HSE06 run on TiCoPtAl (I4̄m2, no. 119) finished: calculated band gap Eg = 0.00 eV
r2SCAN+rVV10 run on CsNaZnTe₂ (C2/c, no. 15) finished: Vzz(Cs) = 4.51 ×10²¹ V/m², EFG asymmetry parameter η at the Cs site = 0.43, absolute value of eQV_zz/h at the cesium nucleus = 0.374 MHz, highest NQR transition frequency for Cs = 0.079 MHz, Vzz(Na) = 0.75 ×10²¹ V/m², EFG asymmetry parameter η at the Na site = 0.06
r2SCAN+U run on U₂O₂Cl₅ (Cmmm, no. 65) finished: U spin moment magnitude (with SOC) = 1.19 μ_B
r2SCAN run on (110)-oriented HfFeIrGa surface (F4̄3m, no. 216), d_slab = 6.5 Å finished: surface formation energy = 1.90 J m⁻²
r2SCAN run on Pd₄SnSb (C2/m, no. 12) finished: volume-normalized absorption cross section of a small nanosphere in water (400–700 nm) = 21 μm²/μm³, volume-normalized absorption cross section of a small nanosphere in water (700–1350 nm) = 5.7 μm²/μm³
r2SCAN run on BaPr₂MnS₅ (I4/mcm, no. 140) finished: electron effective mass in the ab plane = 0.41 m_e, electron m* (∥ c) = 1.2 m_e
r2SCAN+rVV10 run on C₂₂H₁₉CuN₃O₅S (P1, no. 1) finished: mean Bader basin volume V_Bader of N = 12.9 Å3, mean Bader basin volume V_Bader of H = 6.1 Å3, mean Bader basin volume V_Bader of Cu = 11.5 Å3, mean Bader basin volume V_Bader of C = 10.0 Å3, mean Bader basin volume V_Bader of O = 17.1 Å3, mean Bader basin volume V_Bader of S = 5.3 Å3
HSE06 run on Sr₂Hf₇O₁₆ (R3̄, no. 148) finished: low-frequency dielectric constant = 17.2
PBEsol run on ordered AgAl₀.₅Ga₀.₅Se₂ (I4̄, no. 82) finished: enthalpy of formation = -0.49 eV per atom
r2SCAN run on YbB₂O₄ (Pbcn, no. 60), T = 300 K finished: phonon frequency below which 50% of the heat is carried for a grain size of 100 nm = 396 cm^-1, phonon frequency below which 90% of the heat is carried for a grain size of 100 nm = 832 cm^-1
MACE-MPA-0 (machine-learned potential) run on Nb₂W₅ (R3̄m, no. 166), (112̄0) in-plane biaxial strain of -1% finished: strain energy = 5.095 meV atom⁻¹, average in-plane normal stress (+ tensile, − compressive) = -5.006 GPa
PBEsol run on NbCu₂ (Immm, no. 71) finished: enthalpy of formation = 0.11 eV per atom